CuCrSbO6 in No. 102
functional: r2SCAN+U
FM stabilisation energy against the most favourable competing order: -91 meV per magnetic atom

GaMoO4 in No. 12
functional: r²SCAN
FM stabilisation energy against the most favourable competing order: -2 meV per magnetic atom

pyrochlore Tl2Ru2O7
functional: r²SCAN
remark: the magnetic order is undecided
FM stabilisation energy against the most favourable competing order: -24 meV per magnetic atom